formula & space group & method & computed VBM–CBM gap [eV] \\
\hline
K3Be2F7 & C2 & HSE06 & 9.39 \\